| Formula | Symmetry | Theory | Result |
|---|---|---|---|
| rutile niobium dioxide | #136 | DFT-PBE | unit-cell volume (6 atoms) 72.04 Å³ |
| HfZr2N3 (hafnium zirconium nitride) | #71 | DFT-PBEsol | cell volume (12 atoms) 139.8 Å³ |
| LiBeSb (lithium beryllium antimonide) | #129 | PET-OMAD-S (machine-learned potential) | unit cell volume (6 atoms) 104.6 Å³; volume per atom 17.44 Å³ |
| sodium molybdate | #227 | DFT-r2SCAN | volume of the unit cell (56 atoms) 745.4 Å³ |
| Co3V2O8 | R-3m | r2SCAN+rVV10 | cell volume V (hexagonal axes) 416.9 Å³; number of formula units Z 3; volume per atom 10.69 Å³ |
| Hf3Sc2Zn | P4/mmm | DFT (LDA) | volume of the unit cell 118.2 Å³; number of formula units Z 1 |
| PbSnGe3Si3 | #6 | HSE12s+SOC | cell volume V (8 atoms) 198.1 Å³; volume per atom 24.76 Å³ |
| In4As2S3 | P63/mmc | r2SCAN+rVV10 | cell volume 462.6 Å³; number of atoms in the cell 18 |
| Cs2HfZr3O9 | R3m | DFT-r2SCAN | unit cell volume (hexagonal axes) 712.4 Å³; number of formula units Z 3 |
| LaYPd4Al2 intermetallic | #187 | DFT-PBEsol | volume of the conventional unit cell (8 atoms) 153.3 Å³; volume per atom 19.16 Å³ |
| GaAl2InP3Sb | #44 | PET-OMat-S (machine-learned potential) | cell volume (32 atoms) 779.1 Å³ |
| Fe2Co2PdNi | Cm | EAM (force field) | volume of the conventional unit cell 144.1 Å³; number of atoms in the cell 12 |
| InAsSe3 | Cmc21 | r2SCAN+rVV10 | unit-cell volume (Z = 4) 493.8 Å³ |
| ScNbC2 (scandium niobium carbide) | #166 | DFT-r2SCAN | conventional cell volume (hexagonal axes, 12 atoms) 141.2 Å³ |
| Fr2RbBiH6 (francium rubidium bismuth hydride) | #225 | DFT-PBEsol | unit cell volume 942.1 Å³; number of formula units Z 4; volume per atom 23.55 Å³ |
| Ta4W | R-3m | DFT-r2SCAN | cell volume V (hexagonal axes) 263.2 Å³; number of atoms in the cell 15 |
| Gd2Pt3Ga10 | P4/mbm | PBE+U | cell volume V (30 atoms) 548.7 Å³ |
| Hg2SnSTe2 | #156 | PET-MAD-S 1.6 (machine-learned potential) | cell volume V 198.8 Å³; number of formula units Z 1 |
| Sr2AlIrS5 (strontium aluminum iridium sulfide) | #13 | DFT-r2SCAN | conventional cell volume 1730 Å³; number of atoms in the cell 72; volume per atom 24.03 Å³ |
| Cd5SSe2Te2 | #107 | DFT-r2SCAN | volume of the unit cell 500.8 Å³; number of formula units Z 2 |
| NbPt3 intermetallic | #11 | vdW-DF3-opt2 | unit cell volume (Z = 4) 250.7 Å³ |
| La2MgIn3 intermetallic | #69 | DFT-r2SCAN | conventional cell volume 1360 Å³; number of atoms in the cell 48 |
| La3Os2N6 (lanthanum osmium nitride) | #139 | DFT-r2SCAN | unit-cell volume 307.1 Å³; number of formula units Z 2; volume per atom 13.96 Å³ |
| L12 Au3Ag | #221 | WC | conventional cell volume (4 atoms) 68.81 Å³; volume per atom 17.20 Å³ |